Simulation summary

DFT-PBEsol run on K₂ScSbTe₄ (P2/m) finished: volume of the conventional unit cell = 264.6 Å³, number of formula units Z = 1, volume per atom = 33.07 Å³
SevenNet-l3i5 (machine-learned potential) run on Mg₄CGe (P4/mmm) finished: unit cell volume (6 atoms) = 104.7 Å³
DFT-PBEsol run on TiWTaC₃ (P3m1) finished: conventional cell volume = 62.09 Å³, number of formula units Z = 1, volume per atom = 10.35 Å³
r2SCAN+SOC run on Pt₄CuSn (C2/m) finished: volume of the unit cell = 186.7 Å³, number of formula units Z = 2
DFT-PBEsol run on TbAl₂Si₂ (P3̄m1) finished: unit cell volume = 98.00 Å³, number of formula units Z = 1
mBEEF run on Sr₃CaS₄ (Pm3̄m) finished: volume of the conventional unit cell (8 atoms) = 216.6 Å³, volume per atom = 27.07 Å³
SevenNet-0+D3(BJ) (machine-learned potential) run on In₂Ga₃N₅ (R3m) finished: conventional cell volume (hexagonal axes) = 394.5 Å³, number of formula units Z = 3
PET-OMAD-S (machine-learned potential) run on Rb₂LiRhBr₆ (P3̄m1) finished: cell volume V = 295.3 Å³, number of atoms in the cell = 10
DFT (LDA) run on wurtzite GaN (P63mc) finished: conventional cell volume = 44.69 Å³, number of formula units Z = 2
TM run on Ga₂BiSb (P4̄m2) finished: conventional cell volume (4 atoms) = 118.6 Å³
DFT-r2SCAN run on CaPtGa2O5 (P21/m) finished: unit cell volume (18 atoms) = 217.8 Å³
SG4 run on Cr3Si-type Mo₃Sn finished: cell volume = 130.0 Å³, number of atoms in the cell = 8, volume per atom = 16.25 Å³
PET-OMat-S (machine-learned potential) run on SrSbS₂I (P2₁/m) finished: cell volume = 353.2 Å³, number of atoms in the cell = 10, volume per atom = 35.32 Å³
DFT-PBEsol run on Ba2SeTe (R-3m) finished: volume of the unit cell (hexagonal axes) = 459.8 Å³, number of formula units Z = 3
r2SCAN+rVV10 run on IrRhNi₂ (I4̄m2) finished: unit cell volume = 97.02 Å³, number of formula units Z = 2
PET-MAD-S 1.6+D3(BJ) (machine-learned potential) run on CsRbCl₂ (P4/mmm) finished: volume of the conventional unit cell = 128.3 Å³, number of atoms in the cell = 4, volume per atom = 32.07 Å³